* SrAu10In (Pmmm): r2SCAN V_zz(Sr) 4.23 ×10²¹ V/m², quadrupole asymmetry parameter for strontium 0.57, size of the Sr NMR quadrupolar coupling C_Q 31.2 MHz, highest zero-field quadrupole resonance frequency of the Sr nuclei 5.06 MHz, V_zz(In) 15.4 ×10²¹ V/m², quadrupole asymmetry parameter for indium 0.45
* ordered Cs0.4Rb0.6Cl (C2/m): r²SCAN+rVV10 V_zz(Cs) -0.51 ×10²¹ V/m², quadrupole asymmetry parameter for cesium 0.90, size of the Cs NMR quadrupolar coupling C_Q 0.042 MHz, highest zero-field quadrupole resonance frequency of the Cs nuclei 0.008 MHz
* ordered Hf0.5Zr0.5As0.5P0.5 (P63mc): r2SCAN V_zz(Hf) -7.42 ×10²¹ V/m², quadrupole asymmetry parameter for hafnium 0.00, size of the Hf NMR quadrupolar coupling C_Q 604 MHz, highest zero-field quadrupole resonance frequency of the Hf nuclei 130 MHz, V_zz(Zr) -2.81 ×10²¹ V/m², quadrupole asymmetry parameter for zirconium 0.00
* Sc4MgCo3 (P4/mmm): r2SCAN V_zz(Mg) -0.79 ×10²¹ V/m², quadrupole asymmetry parameter for magnesium 0.00, size of the Mg NMR quadrupolar coupling C_Q 3.78 MHz, highest zero-field quadrupole resonance frequency of the Mg nuclei 1.13 MHz
* Nb2FeSi2 (C2/m): r2SCAN V_zz(Fe) 3.53 ×10²¹ V/m², quadrupole asymmetry parameter for iron 0.59
* MnNi14Ga (Amm2): r2SCAN V_zz(Mn) 2.07 ×10²¹ V/m², quadrupole asymmetry parameter for manganese 0.07, size of the Mn NMR quadrupolar coupling C_Q 16.5 MHz, highest zero-field quadrupole resonance frequency of the Mn nuclei 4.96 MHz, V_zz(Ga) -1.29 ×10²¹ V/m², quadrupole asymmetry parameter for gallium 0.47
* Ba4GdPd3O12 (C2/m): r2SCAN V_zz(Gd) -3.18 ×10²¹ V/m², quadrupole asymmetry parameter for gadolinium 0.17, size of the Gd NMR quadrupolar coupling C_Q 97.6 MHz, highest zero-field quadrupole resonance frequency of the Gd nuclei 49.1 MHz
* BaSrAs (P3m1): r²SCAN+rVV10 V_zz(Ba) -2.39 ×10²¹ V/m², quadrupole asymmetry parameter for barium 0.00, size of the Ba NMR quadrupolar coupling C_Q 13.6 MHz, highest zero-field quadrupole resonance frequency of the Ba nuclei 6.81 MHz, V_zz(Sr) 1.68 ×10²¹ V/m², quadrupole asymmetry parameter for strontium 0.00
* Sr2LaIr (P3m1): r2SCAN V_zz(La) 3.87 ×10²¹ V/m², quadrupole asymmetry parameter for lanthanum 0.00, size of the La NMR quadrupolar coupling C_Q 19.3 MHz, highest zero-field quadrupole resonance frequency of the La nuclei 4.14 MHz
* Ga3Sn (I4/mmm): r2SCAN V_zz(Sn) 7.83 ×10²¹ V/m², quadrupole asymmetry parameter for tin 0.00
* SrCdBiI (R-3m): r²SCAN+rVV10 V_zz(Bi) -2.83 ×10²¹ V/m², quadrupole asymmetry parameter for bismuth 0.00, size of the Bi NMR quadrupolar coupling C_Q 28.9 MHz, highest zero-field quadrupole resonance frequency of the Bi nuclei 4.81 MHz, V_zz(I) -3.22 ×10²¹ V/m², quadrupole asymmetry parameter for iodine 0.00
* Sc3Ir2CuAl3 (P-62m): r2SCAN V_zz(Sc) 2.84 ×10²¹ V/m², quadrupole asymmetry parameter for scandium 0.61, size of the Sc NMR quadrupolar coupling C_Q 15.1 MHz, highest zero-field quadrupole resonance frequency of the Sc nuclei 3.12 MHz, V_zz(Al) 1.04 ×10²¹ V/m², quadrupole asymmetry parameter for aluminum 0.17
* La3Ag2Ga3 (Cmcm): r2SCAN V_zz(Ag) 9.68 ×10²¹ V/m², quadrupole asymmetry parameter for silver 0.28
* Rh12Ir3Cu (P4/mmm): r2SCAN V_zz(Cu) 1.25 ×10²¹ V/m², quadrupole asymmetry parameter for copper 0.00, size of the Cu NMR quadrupolar coupling C_Q 6.64 MHz, highest zero-field quadrupole resonance frequency of the Cu nuclei 3.32 MHz
* YMn6As4 (P-6m2): r2SCAN V_zz(Y) -2.30 ×10²¹ V/m², quadrupole asymmetry parameter for yttrium 0.19
* YRh4In3 (P4/mmm): r2SCAN V_zz(Y) 0.90 ×10²¹ V/m², quadrupole asymmetry parameter for yttrium 0.00, V_zz(Rh) -2.95 ×10²¹ V/m², quadrupole asymmetry parameter for rhodium 0.47
* C19H18N2O (P-1): r²SCAN+rVV10 V_zz(O) 16.7 ×10²¹ V/m², quadrupole asymmetry parameter for oxygen 0.74, size of the O NMR quadrupolar coupling C_Q 10.3 MHz, highest zero-field quadrupole resonance frequency of the O nuclei 2.85 MHz
* Th4P3N2 (C2/m): r2SCAN V_zz(N) -0.80 ×10²¹ V/m², quadrupole asymmetry parameter for nitrogen 0.43, size of the N NMR quadrupolar coupling C_Q 0.396 MHz, highest zero-field quadrupole resonance frequency of the N nuclei 0.339 MHz
* LaAgPb (P63mc): r2SCAN V_zz(Pb) 10.2 ×10²¹ V/m², quadrupole asymmetry parameter for lead 0.00
* CaNiSn (Pnma): r2SCAN V_zz(Ca) 1.10 ×10²¹ V/m², quadrupole asymmetry parameter for calcium 0.52, size of the Ca NMR quadrupolar coupling C_Q 1.08 MHz, highest zero-field quadrupole resonance frequency of the Ca nuclei 0.225 MHz, V_zz(Ni) 2.52 ×10²¹ V/m², quadrupole asymmetry parameter for nickel 0.61
* AgAu5Sn (C2/c): r2SCAN V_zz(Ag) 4.98 ×10²¹ V/m², quadrupole asymmetry parameter for silver 0.34, V_zz(Sn) -12.5 ×10²¹ V/m², quadrupole asymmetry parameter for tin 0.17
* VAuGa (P21/m): r2SCAN V_zz(V) -0.29 ×10²¹ V/m², size of the V NMR quadrupolar coupling C_Q 0.360 MHz, highest zero-field quadrupole resonance frequency of the V nuclei 0.076 MHz, V_zz(Ga) -5.82 ×10²¹ V/m², quadrupole asymmetry parameter for gallium 0.31
* C14H12FNO2 (Pc): r²SCAN+rVV10 V_zz(N) -6.75 ×10²¹ V/m², quadrupole asymmetry parameter for nitrogen 0.22, size of the N NMR quadrupolar coupling C_Q 3.34 MHz, highest zero-field quadrupole resonance frequency of the N nuclei 2.69 MHz, V_zz(F) 27.4 ×10²¹ V/m², quadrupole asymmetry parameter for fluorine 0.17
* Sc2CoGe2 (C2/m): r2SCAN V_zz(Co) 5.01 ×10²¹ V/m², quadrupole asymmetry parameter for cobalt 0.81, size of the Co NMR quadrupolar coupling C_Q 50.9 MHz, highest zero-field quadrupole resonance frequency of the Co nuclei 10.2 MHz
* CeP2O6F2 (P-3m1): r²SCAN+rVV10 V_zz(Ce) 13.5 ×10²¹ V/m², quadrupole asymmetry parameter for cerium 0.00, V_zz(P) 5.91 ×10²¹ V/m², quadrupole asymmetry parameter for phosphorus 0.00, V_zz(O) 8.85 ×10²¹ V/m², quadrupole asymmetry parameter for oxygen 0.15
* FeNi3B2 (Fmm2): r2SCAN V_zz(Fe) 3.53 ×10²¹ V/m², quadrupole asymmetry parameter for iron 0.83, V_zz(B) 0.75 ×10²¹ V/m², quadrupole asymmetry parameter for boron 0.06, size of the B NMR quadrupolar coupling C_Q 0.736 MHz, highest zero-field quadrupole resonance frequency of the B nuclei 0.368 MHz
* Y2HfO5 (Pnma): r2SCAN V_zz(Hf) 15.8 ×10²¹ V/m², quadrupole asymmetry parameter for hafnium 0.38, size of the Hf NMR quadrupolar coupling C_Q 1289 MHz, highest zero-field quadrupole resonance frequency of the Hf nuclei 272 MHz
* Ba2Au2SnAs (P-6m2): r2SCAN V_zz(Ba) -3.74 ×10²¹ V/m², quadrupole asymmetry parameter for barium 0.00, size of the Ba NMR quadrupolar coupling C_Q 21.3 MHz, highest zero-field quadrupole resonance frequency of the Ba nuclei 10.7 MHz, V_zz(Sn) -9.45 ×10²¹ V/m², quadrupole asymmetry parameter for tin 0.00
* SrNi6Ga12 (R-3m): r2SCAN V_zz(Sr) -1.22 ×10²¹ V/m², quadrupole asymmetry parameter for strontium 0.00, size of the Sr NMR quadrupolar coupling C_Q 9.00 MHz, highest zero-field quadrupole resonance frequency of the Sr nuclei 1.50 MHz, V_zz(Ni) -0.92 ×10²¹ V/m², quadrupole asymmetry parameter for nickel 0.50
* MgNi5Sb (P4/mmm): r2SCAN V_zz(Mg) -0.23 ×10²¹ V/m², quadrupole asymmetry parameter for magnesium 0.00, size of the Mg NMR quadrupolar coupling C_Q 1.11 MHz, highest zero-field quadrupole resonance frequency of the Mg nuclei 0.332 MHz, V_zz(Sb) -6.04 ×10²¹ V/m², quadrupole asymmetry parameter for antimony 0.00
* Ba8BiSb3Br4 (R-3m): r²SCAN+rVV10 V_zz(Bi) 13.8 ×10²¹ V/m², quadrupole asymmetry parameter for bismuth 0.00, size of the Bi NMR quadrupolar coupling C_Q 140 MHz, highest zero-field quadrupole resonance frequency of the Bi nuclei 23.4 MHz, V_zz(Sb) 6.09 ×10²¹ V/m², quadrupole asymmetry parameter for antimony 0.04
* YMg2Ga6 (P6/mmm): r2SCAN V_zz(Ga) -6.08 ×10²¹ V/m², quadrupole asymmetry parameter for gallium 0.98, size of the Ga NMR quadrupolar coupling C_Q 25.1 MHz, highest zero-field quadrupole resonance frequency of the Ga nuclei 14.4 MHz